{"compound": "GeSmTi", "space_group": "I4/mmm", "method": "r²SCAN+DMFT at 600 K with a fixed double counting, paramagnetic", "remark": "4f levels left out; 4f moments left out", "band gap of the paramagnetic state from DMFT [eV]": 0.0, "DMFT mass enhancement": 1.25, "DMFT instantaneous local magnetic moment [μB]": 1.633, "long-time μ_loc (DMFT) [μB]": 0.47}